Calculated properties

* anti-CdI2-type ditantalum carbide, P = 6 GPa: DFT-LDA density of states within about 0.2 eV of the Fermi level 0.241 states/eV per atom